First-principles data

With GGA-PBEsol, we obtain for ScAlBi<sub>2</sub>O<sub>6</sub> (Cm) a static dielectric constant κ of 24.3.
With r²SCAN+U and PBEsol+U, we obtain for PtCrSbO<sub>6</sub> (P4<sub>2</sub>nm) a static dielectric constant κ of 11.5.
Calculations on Mg2CdZnO4 (Pmmm) with GGA-PBEsol (remark: doubtful: two programs disagree under PBEsol) yield a static dielectric constant κ of 22.1.
With r²SCAN, we obtain for RbScHBP<sub>2</sub>O<sub>9</sub> (P-1) a static dielectric constant κ of 6.7.